| Crystal | Symmetry | Method | Result |
|---|---|---|---|
| Ba2ZnN | Pnma, no. 62 | r2SCAN+rVV10 | volume of the unit cell (16 atoms) 462.1 Å³ |
| B2 LiCl | - | DFT (PBE) | cell volume 35.30 Å³; number of atoms in the cell 2 |
| ZnGaAsS | Pca2_1, no. 29 | HSE06+D3 | unit cell volume 330.4 Å³; number of atoms in the cell 16 |
| Ba2Zn3In | Fmmm, no. 69 | r2SCAN meta-GGA | cell volume 1460 Å³; number of formula units Z 8 |
| MgHfO3 | R3c, no. 161 | SevenNet-0 (machine-learned potential) | volume of the unit cell (hexagonal axes, 30 atoms) 349.3 Å³ |
| Li2VNbO6 | R-3 | DFT (PBEsol) | volume of the conventional unit cell (hexagonal axes, Z = 3) 294.3 Å³ |
| ZrScCu2Si2 | P2_1/m, no. 11 | PET-OMAD-S (machine-learned potential) | unit-cell volume 181.8 Å³; number of formula units Z 2; volume per atom 15.15 Å³ |
| TiTaC2 | P-3m1, no. 164 | DFT (PBEsol) | cell volume 125.9 Å³; number of atoms in the cell 12; volume per atom 10.49 Å³ |